Experimental results

In the laboratory, Sr (γ, bcc, Im-3m, 2 atoms per cell) shows a unit cell volume of 113.4 Å³.
According to lab measurements, Pd3Tl (D023, I4/mmm, 16 atoms per cell) has a unit cell volume of 258.9 Å³.
In the laboratory, FeRh2S4 (spinel, Fd-3m, Z = 8, impure sample) shows a unit cell volume of 941.2 Å³.
According to lab measurements, La2Hf2O7 (pyrochlore, Fd-3m, 88 atoms per cell, powder, calcined at 1400 °C, synchrotron XRD) has a unit cell volume of 1244 Å³.